Computed values

Q: What does rMS-RPBEl give for monoclinic KAlSe2O8 (C2/m, monoclinic)?
A: The unit cell volume is 379.7 Å³ and the number of atoms in the cell is 24.

Task: estimate the r2SCAN result for cubic TiNb (Pm-3m, cubic).
Answer: cell volume V 34.63 Å³, number of formula units Z 1 and volume per atom 17.32 Å³